Simulation summary

compound & functional & remark & result \\
\hline
Ru(10$\bar{1}$1) [P6$_3$/mmc] covered by Sc$_2$C(10$\bar{1}$0) [P$\bar{3}$m1], lattice match 3 & r2SCAN+rVV10 & - & work of separation W$_{sep}$ 3.18 J/m^2; shortest interatomic distance across the interface 2.08 Å; contact potential V$_c$ -2.11 eV \\
AgAlS$_2$(101) [I$\bar{4}$2d] covered by InGaAs$_2$(112) [P$\bar{4}$m2] [zincblende (110)] & r2SCAN+rVV10 & - & work of separation W$_{sep}$ 0.81 J/m^2; shortest interatomic distance across the interface 2.36 Å; interfacial dipole -0.43 eV \\
Cu$_2$GeTe$_3$(010) [Imm2] covered by WC(10$\bar{1}$0) [P$\bar{6}$m2] & r2SCAN+rVV10 & - & work of separation W$_{sep}$ 1.43 J/m^2; shortest interatomic distance across the interface 2.01 Å; contact potential V$_c$ 0.80 eV \\
R-3m SrZrN2(10-14) on P63mc MgTe(11-20) & r2SCAN+rVV10 & - & work of separation W$_{sep}$ 0.65 J/m^2; shortest interatomic distance across the interface 2.03 Å; interfacial dipole -1.72 eV \\
GaSb(110) [F$\bar{4}$3m] covered by LiI(100) [Fm$\bar{3}$m] & r2SCAN+rVV10 & - & work of separation W$_{sep}$ 0.279 J/m^2; shortest interatomic distance across the interface 2.92 Å; interfacial dipole -0.453 eV \\
ThOTe(001) [P4/nmm] covered by NbRu(111) [P4/mmm] & r2SCAN+rVV10 & this method failed a lab check: work of separation & work of separation W$_{sep}$ 1.86 J/m^2 \\
In(101) [I4/mmm] covered by Pd$_3$Te$_2$(010) [Cmcm] & r2SCAN+rVV10 & - & work of separation W$_{sep}$ 1.71 J/m^2; shortest interatomic distance across the interface 2.60 Å; contact potential V$_c$ 0.80 eV \\
Fm-3m Ir(111) on Fm-3m SrTe(100) & r2SCAN+rVV10 & this method failed a lab check: work of separation & work of separation W$_{sep}$ 1.46 J/m^2 \\
ZrO$_2$(001) [P4$_2$/nmc] covered by V$_2$AlC(0001) [P6$_3$/mmc] & r2SCAN+rVV10 & this method failed a lab check: work of separation & work of separation W$_{sep}$ 2.77 J/m^2 \\
NiAl(110) on C-ended MoC(0001) (tungsten carbide structure) & r2SCAN+rVV10 & - & work of separation W$_{sep}$ 5.03 J/m^2; work of adhesion (capped at twice the metal surface energy) 4.00 J/m^2; contact angle 0 °; interface distance d$_{int}$ 1.35 Å \\
W(111) [Im$\bar{3}$m] covered by Ni$_3$Ge(111) [Pm$\bar{3}$m], lattice match 3 & r2SCAN+rVV10 & - & work of separation W$_{sep}$ 4.55 J/m^2; shortest interatomic distance across the interface 2.55 Å; contact potential V$_c$ 0.636 eV \\
Ca$_2$GeO$_4$(100) [Pnma] covered by SrY$_2$O$_4$(001) [Pnma] & r2SCAN+rVV10 & - & work of separation W$_{sep}$ 0.99 J/m^2; shortest interatomic distance across the interface 2.31 Å; interfacial dipole 1.24 eV \\
Mg$_2$GeO$_4$(111) [Fd$\bar{3}$m] covered by Cu$_3$AsS$_4$(110) [Pmn2$_1$] & r2SCAN+rVV10 & - & work of separation W$_{sep}$ 1.41 J/m^2; shortest interatomic distance across the interface 1.94 Å; interfacial dipole -1.46 eV \\
P63/mcm Nb5N6(0001) on P-31c Ti6O(0001) & r2SCAN+rVV10 & - & work of separation W$_{sep}$ 4.94 J/m^2; shortest interatomic distance across the interface 2.07 Å; contact potential V$_c$ -1.11 eV \\
P4/nmm LaCuOSe(102) on F-43m GaAs(100), fit 2 & r2SCAN+rVV10 & - & work of separation W$_{sep}$ 0.875 J/m^2; shortest interatomic distance across the interface 1.90 Å; interfacial dipole -1.04 eV \\
C2/c CaGa4O7(100) on Pm-3m CsCl(100) & r2SCAN+rVV10 & - & work of separation W$_{sep}$ 0.831 J/m^2; shortest interatomic distance across the interface 2.25 Å; interfacial dipole 1.61 eV \\
Si(110) [Fd$\bar{3}$m] covered by La$_2$Zr$_2$O$_7$(110) [Fd$\bar{3}$m] & r2SCAN+rVV10 & - & work of separation W$_{sep}$ 1.25 J/m^2; shortest interatomic distance across the interface 1.69 Å; interfacial dipole -1.98 eV \\
Cmcm YGe3(001) on R-3m RbTmO2(0001) & r2SCAN+rVV10 & this method failed a lab check: work of separation & work of separation W$_{sep}$ 0.321 J/m^2 \\
PbSe(100) [Fm$\bar{3}$m] covered by NaF(100) [Fm$\bar{3}$m] & r2SCAN+rVV10 & - & work of separation W$_{sep}$ 0.314 J/m^2; shortest interatomic distance across the interface 2.89 Å; interfacial dipole -0.978 eV \\
Ni$_2$In$_3$(10$\bar{1}$0) [P$\bar{3}$m1] covered by Nb$_4$N$_5$(100) [I4/m] & r2SCAN+rVV10 & - & work of separation W$_{sep}$ 1.96 J/m^2; shortest interatomic distance across the interface 1.82 Å; contact potential V$_c$ -1.20 eV \\
TiNiSn(110) [F$\bar{4}$3m] covered by FeRh(110) [Pm$\bar{3}$m] & r2SCAN+rVV10 & this method failed a lab check: work of separation & work of separation W$_{sep}$ 4.09 J/m^2 \\
F-43m CdSe(110) on Ia-3 Lu2O3(110) & r2SCAN+rVV10 & - & work of separation W$_{sep}$ 0.71 J/m^2; shortest interatomic distance across the interface 2.21 Å; interfacial dipole 1.80 eV \\
GaAs(100) [F$\bar{4}$3m] covered by PrBr$_3$(10$\bar{1}$1) [P6$_3$/m], lattice match 4 & r2SCAN+rVV10 & - & work of separation W$_{sep}$ 0.270 J/m^2; shortest interatomic distance across the interface 2.63 Å; interfacial dipole 0.105 eV \\
SrWO$_4$(001) [I4$_1$/a] covered by ZnO(11$\bar{2}$0) [P6$_3$mc] & r2SCAN+rVV10 & - & work of separation W$_{sep}$ 1.36 J/m^2; shortest interatomic distance across the interface 2.00 Å; interfacial dipole 0.10 eV \\
In$_4$Sn$_3$O$_{12}$(001) [P$\bar{1}$] covered by Pt$_2$Te$_3$(0001) [R$\bar{3}$m] & r2SCAN+rVV10 & this method failed a lab check: work of separation & work of separation W$_{sep}$ 0.46 J/m^2 \\
Fm-3m Au(110) on P4mm BaTiO3(100), fit 4 & r2SCAN+rVV10 & this method failed a lab check: work of separation & work of separation W$_{sep}$ 1.04 J/m^2 \\
PtIn$_2$(110) [Fm$\bar{3}$m] covered by V$_3$Si(110) [Pm$\bar{3}$n] & r2SCAN+rVV10 & - & work of separation W$_{sep}$ 3.19 J/m^2; shortest interatomic distance across the interface 2.59 Å; contact potential V$_c$ -0.623 eV \\
MoB$_2$(01$\bar{1}$2)–Ir(111) interface & r2SCAN+rVV10 & - & work of separation W$_{sep}$ 4.06 J/m^2; work of adhesion (capped at twice the metal surface energy) 4.06 J/m^2; contact angle 67 °; interface distance d$_{int}$ 1.88 Å \\
Ba$_3$P$_4$(010) [Fdd2] covered by Pr$_2$O$_2$Se(01$\bar{1}$1) [P$\bar{3}$m1] & r2SCAN+rVV10 & - & work of separation W$_{sep}$ 0.59 J/m^2; shortest interatomic distance across the interface 2.47 Å; interfacial dipole 0.88 eV \\
I41/amd Sn(100) on Pnma Cr3C(010), fit 2 & r2SCAN+rVV10 & - & work of separation W$_{sep}$ 3.49 J/m^2; shortest interatomic distance across the interface 2.57 Å; contact potential V$_c$ -0.534 eV \\
Fm-3m K2O(111) on Pnma SnS(100) & r2SCAN+rVV10 & - & work of separation W$_{sep}$ 0.35 J/m^2; shortest interatomic distance across the interface 3.37 Å; interfacial dipole -1.37 eV \\
Ba$_4$Sb$_2$O(101) [I4/mmm] covered by As$_2$Te$_3$(001) [C2/m] & r2SCAN+rVV10 & - & work of separation W$_{sep}$ 0.813 J/m^2; shortest interatomic distance across the interface 2.63 Å; interfacial dipole 2.06 eV \\